[DFT (LDA)] tetragonal Mn6IrNiN2 in P4/mmm: unit cell volume = 97.66 Å³, number of formula units Z = 1
[DFT-r2SCAN] Ga5AlP5Sb in P3m1: cell volume V (Z = 1) = 259.5 Å³
[r2SCAN+U] monoclinic Mn2(CO3)(SeO3) in Pc: unit cell volume (20 atoms) = 231.2 Å³
[HSE06+D3] rhombohedral CdAlSbTe in R3m: volume of the unit cell (hexagonal axes) = 365.5 Å³, number of formula units Z = 3
[DFT-r2SCAN] tetragonal Pd9Sn2Sb in P4/mmm: cell volume V (12 atoms) = 193.0 Å³
[r2SCAN+rVV10] orthorhombic RbLa2Br7 in Cmmm: volume of the conventional unit cell (20 atoms) = 795.6 Å³, volume per atom = 39.78 Å³
[DFT-PBE] rocksalt sodium iodide: volume of the unit cell (Z = 4) = 279.0 Å³
[DFT-r2SCAN] rhombohedral Y4Co3 in R-3m: unit cell volume (hexagonal axes, Z = 3) = 456.8 Å³, volume per atom = 21.75 Å³
[r2SCAN+rVV10] monoclinic MoZrVTe6 in Cm: unit-cell volume (Z = 2) = 480.5 Å³
[DFT-PBE] L10 NiPd: unit cell volume = 26.53 Å³, number of formula units Z = 1
[DFT-PBEsol] monoclinic ordered Sr0.5Ca0.5N2 in C2: conventional cell volume (12 atoms) = 163.8 Å³, volume per atom = 13.65 Å³
[r2SCAN+rVV10] orthorhombic Tl2CdBr2Cl2 in Ama2: cell volume V = 870.5 Å³, number of formula units Z = 4, volume per atom = 31.09 Å³